Calculated properties

r2SCAN run on Sr4In3Si (space group Pmm2) finished: minimum indium–silicon bond distance d_min = 2.84 Å, shortest In–In bond length = 2.95 Å, minimum strontium–silicon bond distance d_min = 3.40 Å, minimum strontium–indium bond distance d_min = 3.42 Å
HSE06 run on zinc-blende InSb (space group F-43m) finished: calculated min. direct gap = 0.37 eV; vs experimental value: band gap 0.18 eV (sphalerite, at Γ)
r2SCAN+U run on Cr2TeO6 (space group P4_2/mnm) finished: Pugh's ratio B/G = 1.90, longitudinal sound velocity vL = 8.08 km/s, transverse speed of sound = 4.50 km/s, mean acoustic wave velocity = 5.01 km/s, ΘD = 682 K, amorphous limit of the lattice thermal conductivity = 2.0 W/m-K
LDA run on ZnCd3Zr4Bi4 (space group I4mm) (remark: doubtful: it includes the strain energy of another functional's geometry) finished: formation energy from the elements = -0.29 eV per atom
r2SCAN run on ScWMn4 (space group F-43m) finished: average manganese spin moment with its induced spin polarisation included = 2.22 Bohr magnetons
r2SCAN run on La2Ni3IrSi4 (space group P-4m2) finished: net magnetic moment μ = 0.00 μB per atom
r2SCAN run on Ba2Pt3Ga5 (space group Ibam) finished: Ga 4p electron count per atom (filled states) = 2.3, occupied Ga 4p band centre relative to EF = -3.15 eV
r2SCAN + SOC run on InI (space group Cmcm) finished: valence-band spin splitting = 0.00 meV, spin-splitting coefficient αVB = 0.00 eV Å, spin-splitting energy ΔE (CB) = 0.00 meV, conduction-band spin-splitting coefficient α = 0.00 eV Å
r2SCAN+rVV10 run on ordered OsTe1.5Se0.5 (space group P2_1) finished: net magnetic moment μ = 0.00 μB per atom
r2SCAN run on Sr3CaRh (space group Ima2) finished: CIELAB lightness = 75, a* = 5, CIELAB b* = -1, CIE 1976 a,b chroma = 5
r2SCAN run on La2Au3Zn6 (space group P-62m) finished: Vzz(La) = 1.78 ×10²¹ V/m², EFG asymmetry (La) = 0.00, magnitude of CQ(La) = 8.85 MHz, highest La NQR frequency = 1.90 MHz
r2SCAN+rVV10 run on amorphous Al70Sr30 oxide (remark: a learned potential made the glass) finished: Cahill-Pohl minimum thermal conductivity at 300 K = 1.1 W/m-K, high-temperature limit of the Cahill-Pohl minimum thermal conductivity = 1.3 W/m-K, longitudinal acoustic (LA) sound velocity vLA = 6.09 km/s, transverse sound velocity vt = 3.32 km/s
r2SCAN run on CoGa2Se4 (space group I-4) finished: TN = 19 K, mean-field transition temperature TMF = 41 K, asymptotic Curie temperature = -65 K
r2SCAN run on Ca3Ir4Al7 (space group C2/m) finished: incompressibility = 100 GPa
r2SCAN run on ordered Hf2In0.5Al0.5 (space group C2/m) finished: total DOS at the Fermi energy calculated with SOC = 0.47 per eV per atom
r2SCAN with HSE06 band edges run on ScInS2 (space group R-3m), interstitial S (S(i)), in the growth that favours it most (remark: further charges may be stable) finished: ΔEf(q = 0) with the Fermi energy at the VBM = 2.35 eV, ΔEf(q = -1) with the Fermi energy at the VBM = 2.97 eV, ΔEf(q = -2) with the Fermi energy at the VBM = 3.14 eV